Calculated properties

Task: estimate the HSE06+BSE result for RbMgIrCl6 (P312).
Answer: energy of the lowest bright exciton 3.126 eV

Task: estimate the HSE06+BSE result for SrPtSeO6 (P312).
Answer: energy of the lowest bright exciton 3.627 eV

Task: estimate the G0W0+BSE result for RuO4 (C2/c) (at 3 GPa).
Answer: energy of the lowest bright exciton 3.692 eV

Q: What does HSE06+BSE give for NiCdF6 (R-3) (+2% [0001] uniaxial strain)?
A: The energy of the lowest bright exciton is 2.970 eV.

Q: What does HSE06+BSE give for NaMgIrH6 (F-43m)?
A: The energy of the lowest bright exciton is 4.606 eV and the refractive index at 589 nm with excitons is 2.244.

Q: What does G0W0+BSE give for RbPtO6I (P312) (at the lattice parameters of KPtO6I)?
A: The energy of the lowest bright exciton is 3.428 eV.

Q: What does HSE06+BSE give for Cs2NaCoC6N6 (Fm-3m) (+3.6% biaxial strain in the (001) plane)?
A: The energy of the lowest bright exciton is 5.552 eV and the refractive index at 589 nm with excitons is 1.608.

Task: estimate the HSE06+BSE result for Cs2FeCdC6N6 (Fm-3m).
Answer: energy of the lowest bright exciton 4.883 eV and refractive index at 589 nm with excitons 1.774